Calculated properties

| compound | symmetry | case | functional | result |
|---|---|---|---|---|
| Eu3Al2P4 (101) surface | #15 | outermost layer Al, subsurface P | r²SCAN | WF 2.80 eV |
| Sn2P | #63 | - | r²SCAN | N(E_F) 0.31 per eV per atom |